Sc₄Pt₂Zn₃ (space group P-3m1, trigonal) by DFT-r2SCAN => ρ × λ (worst axis) 23.5 ×10⁻¹⁶ Ω m²
MnFe₃B₄ (space group Pm, monoclinic), neutral Mn vacancy, Mn-rich by DFT-r2SCAN => defect formation energy 2.25 eV
Ta₆AlSn (space group Pm-3, cubic) by BEEF-vdW => volume per atom 18.3 Å³/atom
RhCoAl₂(110) surface (space group Fm-3m, cubic), 4.1 Å film by WC => WF 4.84 eV